Formula & Symmetry & System & lab value & Functional & Remark & Result \\
\hline
rhombohedral perovskite lanthanum aluminium oxide & - & - & static permittivity = 24 (rhombohedral perovskite, approximate value) & DFT-r2SCAN & - & static dielectric constant ε0 26.9 \\
Ca2STe & P4/mmm & - & - & PBEsol on HSE06 bands + spin-orbit coupling & - & electron mobility averaged over all directions at 300 K 51.60 cm2/V·s; μe,ab (300 K) 65.86 cm2/V·s; 300 K electron mobility along the crystallographic c-axis 23.09 cm2/V·s \\
RhKAs2O7 & P-1, no. 2 & - & - & DFT-r2SCAN & - & energy separation ΔE to the next valence band 0.07 eV \\
GeSi5 & I-4m2 & -2% uniaxial strain along [110] & - & Tersoff (force field) & - & elastic strain energy 2.469 meV per atom; applied uniaxial stress (σ > 0 for tension) -1.900 GPa \\
ScHfGa6 intermetallic & P4/mmm, no. 123 & - & - & DFT-r2SCAN & - & elastic stiffness C11 154 GPa; elastic stiffness C12 65.4 GPa; elastic stiffness C13 65.6 GPa; elastic stiffness C33 150 GPa; elastic stiffness C44 29.6 GPa; elastic stiffness C66 31.3 GPa \\
MgPtGa4 intermetallic & Cmcm, no. 63 & - & - & DFT-r2SCAN & - & per-atom electron population of the occupied Pt(5d) states 9.0; mean energy of the filled platinum 5d states measured from the Fermi level -4.29 eV; per-atom electron population of the occupied Ga(4s) states 1.2; mean energy of the filled gallium 4s states measured from the Fermi level -6.45 eV; per-atom electron population of the occupied Ga(4p) states 2.2; mean energy of the filled gallium 4p states measured from the Fermi level -3.90 eV \\
LaPd2In2 intermetallic & P21/m, no. 11 & (012) face & - & DFT-r2SCAN & - & E_surf 1.08 J m⁻² \\
beta-zirconium nitride bromide & - & C_N, in the growth that favours it most & - & r2SCAN+rVV10 with HSE06 band edges & further charges may be stable & ΔEf(q = +3) with the Fermi energy at the VBM -0.09 eV; ΔEf(q = +2) with the Fermi energy at the VBM 0.16 eV; ΔEf(q = +1) with the Fermi energy at the VBM 1.08 eV; ΔEf(q = 0) with the Fermi energy at the VBM 1.94 eV; ΔEf(q = -1) with the Fermi energy at the VBM 2.84 eV \\
mercury cadmium telluride (HgCdTe2) & F-43m, no. 216 & - & - & r2SCAN+rVV10 & - & formation energy -0.34 eV atom⁻¹ \\
thallium gadolinium tungsten oxide (TlGdW2O8) & P-3m1, no. 164 & - & - & DFT-r2SCAN & - & calculated band-gap energy 4.82 eV \\
tantalum vanadium gallium carbide (TaVGaC) & P-6m2, no. 187 & - & - & DFT-r2SCAN & - & Drude plasma frequency 3.24 eV; Fermi velocity vF (rms) 3.89 ×10⁵ m/s; ρ0λ product 21.1 ×10⁻¹⁶ Ω m²; minimum plasma frequency 1.69 eV; Drude plasma energy (maximum over directions) 3.78 eV; ρ0λ along the best axis 15.9 ×10⁻¹⁶ Ω m² \\
lithium mercury indium telluride (Li3Hg2In3Te8) & P-4, no. 81 & - & - & DFT-PBEsol & - & θD from elastic constants 146.4 K \\
rubidium sodium scandium chloride (RbNaSc2Cl8) & R-3, no. 148 & - & - & r2SCAN+rVV10 & - & conduction-band density-of-states effective mass 21 m0; effective DOS Nc (T = 300 K) 2.4e+21 cm^-3; ΔE to next CB 0.00 eV; hole effective mass mp* 6.7 m0; DOS effective mass m*_DOS (holes) 15 m0; 300 K effective density of valence-band states NV 1.5e+21 cm^-3 \\
IrNiPd4 intermetallic & Amm2, no. 38 & - & - & DFT-PBEsol & - & lattice parameter a 4.444 Å; b lattice parameter 2.699 Å; unit-cell edge length c 13.91 Å; theoretical density 13.46 g/cm3; mean nearest-neighbor separation 2.656 Å; smallest first-neighbour distance of iridium 2.692 Å \\
Ca5Zn2Bi5 & C2/m & - & - & r2SCAN+rVV10 & - & Re εr at 633 nm wavelength 9.9; ε2 at 633 nm 19 \\
Pb2IBrF2 & P4mm & - & - & G0W0 from r2SCAN & - & calculated QP gap at the G0W0 level 3.81 eV \\
FeSr2SbO6 & P21/c, no. 14 & - & - & r2SCAN+U & - & formation energy -2.46 eV atom⁻¹ \\
ZrNb3P6O24 & R3, no. 146 & - & - & DFT-r2SCAN & - & theoretical density 3.14 g/cm3 \\
calcium cadmium oxide (Ca3CdO4) & Cmmm, no. 65 & - & - & AMSET without the carriers' screening of phonons (r2SCAN's bands fitted to HSE06's, with spin-orbit coupling) & - & Fröhlich scattering fraction for electrons in the impurity-free crystal at 900 K 99 %; AMSET n-type PF_best/PF_worst at 900 K and the optimal doping for the best axis 1.1; AMSET-calculated best-axis power factor (PF) at 900 K, maximized over electron concentration 2.2 μW/(cm K²); σ (AMSET, ne = 10¹⁹ cm⁻³, T = 900 K) 15 S/cm; μn from AMSET at 900 K and 10¹⁹ electrons/cm³ 10 cm2/V·s \\
potassium calcium vanadium oxide (KCaVO4) & P21/c, no. 14 & temperature: 300 & - & DFT-r2SCAN & - & phonon thermal conductivity κph in the direction where it is highest, from the Boltzmann equation with r2SCAN at 300 K 1.42 W/(m K); isotopically pure average lattice thermal conductivity at 300 K (r2SCAN, BTE) 1.17 W/(m K); proportion of heat-carrying phonon scattering due to four-phonon interactions in an r2SCAN BTE calculation at 300 K 15.2 %; Λ50 at 300 K (phonon BTE, r2SCAN) 7.2 nm; κph,a (300 K, r2SCAN BTE) 1.40 W/(m K); component of the lattice thermal conductivity tensor along b at 300 K (DFT-r2SCAN, BTE) 1.25 W/(m K) \\
HfTi3Mn4 intermetallic & P4/mmm, no. 123 & - & - & DFT-r2SCAN & - & N(EF) with SOC 1.15 per eV per atom; cohesive energy Ec including the spin-orbit interaction 4.19 eV atom⁻¹ \\
sodium neodymium yttrium sulfide (Na3NdY2S6) & C2/m, no. 12 & - & - & DFT-r2SCAN & 4f levels left out & E_hull 4 meV per atom; theoretical density 3.47 g/cm3 \\
Ta10ZrV & C2/m & - & - & PET-OMat-S (machine-learned potential) & - & frequency of the lowest Γ-point optical mode (negative values denote imaginary frequencies) 57.87 1/cm \\
Al3Cu2AuZrSc2 & Amm2, no. 38 & - & - & DFT (LDA) & - & D(E) averaged from about 0.2 eV below to about 0.2 eV above EF 0.690 states/eV per atom \\